DFT results

r2SCAN gives Zn2TeO5 in C2/c a u$_{rms}$(Zn) along a at 298 K of 0.088 Å, an RMS atomic displacement (Zn, b axis, 298 K) of 0.083 Å, a u$_{rms}$ of Zn along c at 298 K of 0.098 Å, a u$_{rms}$(Te) along a at 298 K of 0.065 Å, an RMS atomic displacement (Te, b axis, 298 K) of 0.061 Å and a u$_{rms}$ of Te along c at 298 K of 0.059 Å. r2SCAN+U predicts that iron antimonate in Cmmm has a u$_{rms}$(O) along a at 298 K of 0.074 Å, an RMS atomic displacement (O, b axis, 298 K) of 0.078 Å and a u$_{rms}$ of O along c at 298 K of 0.063 Å. r2SCAN gives SrHf$_4$(PO$_4$)$_6$ in R-3 a u$_{rms}$ of O along c at 298 K of 0.117 Å and a r.m.s. amplitude of thermal vibration of O transverse to the c-axis at T = 298 K of 0.113 Å. r2SCAN+U gives Mg$_2$FeTeO$_6$ in P1 a u$_{rms}$(Te) along a at 298 K of 0.052 Å, an RMS atomic displacement (Te, b axis, 298 K) of 0.053 Å, a u$_{rms}$ of Te along c at 298 K of 0.056 Å, a u$_{rms}$(O) along a at 298 K of 0.072 Å, an RMS atomic displacement (O, b axis, 298 K) of 0.073 Å and a u$_{rms}$ of O along c at 298 K of 0.077 Å. r2SCAN gives ZnInAlS$_4$ in I-4 a u$_{rms}$ of S along c at 298 K of 0.104 Å and a r.m.s. amplitude of thermal vibration of S transverse to the c-axis at T = 298 K of 0.104 Å. r2SCAN predicts that ScAlCO in P63mc has a u$_{rms}$ of O along c at 298 K of 0.056 Å and a r.m.s. amplitude of thermal vibration of O transverse to the c-axis at T = 298 K of 0.071 Å. r2SCAN predicts that La$_2$Pd$_2$O$_5$ in P4$_2$/m has a u$_{rms}$ of La along c at 298 K of 0.070 Å, a r.m.s. amplitude of thermal vibration of La transverse to the c-axis at T = 298 K of 0.070 Å, a u$_{rms}$ of Pd along c at 298 K of 0.059 Å, a r.m.s. amplitude of thermal vibration of Pd transverse to the c-axis at T = 298 K of 0.065 Å, a u$_{rms}$ of O along c at 298 K of 0.073 Å and a r.m.s. amplitude of thermal vibration of O transverse to the c-axis at T = 298 K of 0.080 Å. r2SCAN gives K$_3$Ta$_3$O$_6$(BO$_3$)$_2$ in P-62m a u$_{rms}$ of O along c at 298 K of 0.126 Å and a r.m.s. amplitude of thermal vibration of O transverse to the c-axis at T = 298 K of 0.095 Å. r2SCAN gives RbYS$_4$ in P4/nbm a u$_{rms}$ of Rb along c at 298 K of 0.120 Å, a r.m.s. amplitude of thermal vibration of Rb transverse to the c-axis at T = 298 K of 0.153 Å, a u$_{rms}$ of Y along c at 298 K of 0.106 Å, a r.m.s. amplitude of thermal vibration of Y transverse to the c-axis at T = 298 K of 0.084 Å, a u$_{rms}$ of S along c at 298 K of 0.114 Å and a r.m.s. amplitude of thermal vibration of S transverse to the c-axis at T = 298 K of 0.096 Å. r2SCAN+U predicts that hexagonal indium manganite in P6$_3$cm has a u$_{rms}$ of Mn along c at 298 K of 0.056 Å, a r.m.s. amplitude of thermal vibration of Mn transverse to the c-axis at T = 298 K of 0.074 Å, a u$_{rms}$ of In along c at 298 K of 0.081 Å, a r.m.s. amplitude of thermal vibration of In transverse to the c-axis at T = 298 K of 0.061 Å, a u$_{rms}$ of O along c at 298 K of 0.076 Å and a r.m.s. amplitude of thermal vibration of O transverse to the c-axis at T = 298 K of 0.078 Å. r2SCAN gives HfZrO4 in P-1 a u$_{rms}$(O) along a at 298 K of 0.070 Å, an RMS atomic displacement (O, b axis, 298 K) of 0.073 Å and a u$_{rms}$ of O along c at 298 K of 0.072 Å. r2SCAN+rVV10 gives In$_4$SnSe$_8$ in R3m a u$_{rms}$ of In along c at 298 K of 0.137 Å, a r.m.s. amplitude of thermal vibration of In transverse to the c-axis at T = 298 K of 0.138 Å, a u$_{rms}$ of Sn along c at 298 K of 0.107 Å, a r.m.s. amplitude of thermal vibration of Sn transverse to the c-axis at T = 298 K of 0.144 Å, a u$_{rms}$ of Se along c at 298 K of 0.121 Å and a r.m.s. amplitude of thermal vibration of Se transverse to the c-axis at T = 298 K of 0.128 Å.